First-principles data

## HfZr2MoN4 (I4/mmm)
PET-OMat-S (machine-learned potential) results
softest optical mode frequency at q = 0 (negative if unstable): -145.4 cm⁻¹

## Cmce Ba5Sb4(100) on a P42/mnm SnO2(110) substrate
r2SCAN+rVV10 with HSE06 band edges results
barrier height for holes going from Ba5Sb4 to SnO2: 2.89 eV
barrier height for electrons going from SnO2 to Ba5Sb4: 0.75 eV